When monoclinic CeBa₂Li₂O₅ (space group #12) is calculated with HSE06, the net spin moment is 0.00 μB per atom.